According to PBEsol, Ag2Au3In (C2) has a volume of the conventional unit cell of 209.5 Å³ and a number of atoms in the cell of 12.
According to PBEsol, In3Al2As4Sb (R3m) has a unit cell volume (hexagonal axes) of 814.7 Å³, a number of formula units Z of 3 and a volume per atom of 27.16 Å³.
According to r²SCAN+D3(BJ), As (Pm-3m) has a volume of the unit cell (1 atom) of 19.41 Å³.
At the r²SCAN+rVV10 level, In2Se3 (Imm2) shows a unit-cell volume of 290.5 Å³ and a number of atoms in the cell of 10.
At the rVV10 level, W2Mo2Se7Te (Cm) shows a unit cell volume of 529.2 Å³ and a number of formula units Z of 2.
At the r²SCAN+U level, KNiSbO4 (Cm) shows a unit cell volume (14 atoms) of 202.2 Å³.
At the r2SCAN level, KCs2P (Fm-3m) shows a unit cell volume (16 atoms) of 619.1 Å³.
According to r2SCAN, ScAuSi (P-6m2) has a volume of the conventional unit cell (6 atoms) of 106.0 Å³.